CaGaSi (P$\bar{6}$m2) by PBEsol with the coupling to phonons -> γ 5.24 mJ/(mol K²); vs measured: CaGaSi (phase not stated): Sommerfeld coefficient = 3.9 mJ/(mol K²)
B2 RuTi by DFT-PBEsol -> coefficient of linear expansion at 300 K averaged over the three principal axes 6.397 ×10⁻⁶ K⁻¹, overall Grueneisen parameter (T = 300 K) 1.673, C$_{p}$ at 300 K 46.14 J/(mol K), S at 298.15 K 52.34 J/(mol K)
ScCu$_{2}$Si$_{2}$ (I4/mmm) by DFT-PBEsol -> lowest Γ-point phonon frequency excluding acoustic modes (imaginary reported as negative) 139.7 cm⁻¹, coefficient of linear expansion at 300 K averaged over the three principal axes 11.25 ×10⁻⁶ K⁻¹, overall Grueneisen parameter (T = 300 K) 1.729, C$_{p}$ at 300 K 113.15 J/(mol K), S at 298.15 K 132.35 J/(mol K)
Ru2IrNi (P-6m2) by PET-OMAD-S (machine-learned potential) -> lowest Γ-point phonon frequency excluding acoustic modes (imaginary reported as negative) 126.8 cm⁻¹, coefficient of linear expansion at 300 K averaged over the three principal axes 6.871 ×10⁻⁶ K⁻¹, CTE perpendicular to c at 300 K 5.782 ×10⁻⁶ K⁻¹, linear thermal expansion coefficient parallel to the c axis at 300 K 9.050 ×10⁻⁶ K⁻¹, overall Grueneisen parameter (T = 300 K) 2.082, C$_{p}$ at 300 K 94.36 J/(mol K)